{"compound": "tetragonal CuZrMoO₆", "space_group": "P4₂nm", "method": "SevenNet-0+D3(BJ) (machine-learned potential)", "unit cell volume (Z = 2) [Å³]": 212.9}